{"compound": "Ce2PaNp3P6", "space_group": "C2/m", "method": "r2SCAN meta-GGA", "net moment [μB/atom]": 0.0}
{"compound": "HgIn4As4Se", "space_group": "R3m", "method": "r²SCAN+rVV10", "remark": "may be too low, without LO-TO splitting", "highest phonon frequency [cm-1]": 232}
{"compound": "zinc-blende BAs", "system": "+1.6% uniaxial strain along [110]", "method": "PBEsol on HSE06 bands+SOC", "electron mobility at 300 K (mean over directions) [cm²/(V s)]": 1696, "electron mobility at 300 K (along the stress) [cm²/(V s)]": 2729, "electron mobility at 300 K (across the stress, on average) [cm²/(V s)]": 1179, "hole mobility at 300 K (mean over directions) [cm²/(V s)]": 4507, "hole mobility at 300 K (along the stress) [cm²/(V s)]": 3748, "hole mobility at 300 K (across the stress, on average) [cm²/(V s)]": 4887}
{"compound": "Ni2GaAl4", "space_group": "R-3m", "method": "r2SCAN meta-GGA", "electrons per atom (filled shells, Al 3p)": 2.1, "band centre from the Fermi level (filled shells, Al 3p) [eV]": -3.54}